DFT results

formula & space group & method & result & experiment \\
\hline
ordered Ga$_{0.5}$Al$_{0.5}$Cl$_2$ & #52 & r2SCAN+rVV10 & E_above_hull 30 meV/atom; crystal binding energy relative to isolated atoms 3.53 eV atom⁻¹; mass density 2.52 g cm⁻³ & - \\
CaO$_4$Te & #88 & r2SCAN & E_above_hull 56 meV/atom; crystal binding energy relative to isolated atoms 4.53 eV atom⁻¹; mass density 4.87 g cm⁻³; ΔH$_f$ (incl. SOC) -1.897 eV atom⁻¹ & - \\
F$_5$MnV & #71 & r2SCAN+U & E_above_hull 38 meV/atom; mass density 3.48 g cm⁻³ & - \\
N$_2$O$_4$ & #14 & r2SCAN+rVV10 & E_above_hull 0.0 meV/atom; crystal binding energy relative to isolated atoms 3.73 eV atom⁻¹; mass density 2.09 g cm⁻³ & N2O4 (solid, Im-3): density = 1.979 g/cm³ (78 K) \\
C4H6CdO6 & P-1 & r2SCAN+rVV10 & E_above_hull 127 meV/atom; crystal binding energy relative to isolated atoms 4.62 eV atom⁻¹; mass density 2.66 g cm⁻³ & - \\
AlCrP & #107 & r2SCAN & E_above_hull 208 meV/atom; crystal binding energy relative to isolated atoms 3.80 eV atom⁻¹; mass density 5.00 g cm⁻³ & - \\
C10H6Cl6CoN2 & P-4b2 & r2SCAN+rVV10 & E_above_hull 232 meV/atom; crystal binding energy relative to isolated atoms 4.74 eV atom⁻¹; mass density 2.13 g cm⁻³ & - \\
CsH$_2$O$_3$P & #14 & r2SCAN & E_above_hull 8 meV/atom; crystal binding energy relative to isolated atoms 4.22 eV atom⁻¹; mass density 3.14 g cm⁻³ & - \\
Cs2Sc2TiSe6 & C2/m & r2SCAN+rVV10 & E_above_hull 24 meV/atom; crystal binding energy relative to isolated atoms 4.55 eV atom⁻¹; mass density 4.50 g cm⁻³ & - \\
P$_2$S$_5$ & #15 & r2SCAN+rVV10 & E_above_hull 39 meV/atom; crystal binding energy relative to isolated atoms 3.38 eV atom⁻¹; mass density 2.30 g cm⁻³ & P2S5 (P-1): density = 2.03 g/cm³ (given as relative density) \\
Cd$_3$O$_{11}$RbV$_3$ & #14 & r2SCAN & E_above_hull 0.0 meV/atom; crystal binding energy relative to isolated atoms 4.93 eV atom⁻¹; mass density 4.87 g cm⁻³ & - \\
F$_5$LiNaRh & #15 & r2SCAN & E_above_hull 15 meV/atom; crystal binding energy relative to isolated atoms 4.04 eV atom⁻¹; mass density 3.84 g cm⁻³ & - \\
KAgMoBr6 & C2/c & r2SCAN+U+rVV10 & E_above_hull 59 meV/atom; mass density 4.14 g cm⁻³ & - \\
NiTiVS4 & Cm & r2SCAN & E_above_hull 5 meV/atom; crystal binding energy relative to isolated atoms 4.88 eV atom⁻¹; mass density 4.15 g cm⁻³ & - \\
CuMnO$_4$Pd & #74 & r2SCAN+U & E_above_hull 100 meV/atom; mass density 6.25 g cm⁻³ & - \\
O$_{12}$Pa$_3$SbTl$_4$ & #229 & r2SCAN & E_above_hull 34 meV/atom; crystal binding energy relative to isolated atoms 5.73 eV atom⁻¹; mass density 9.57 g cm⁻³; ΔH$_f$ (incl. SOC) -2.504 eV atom⁻¹ & - \\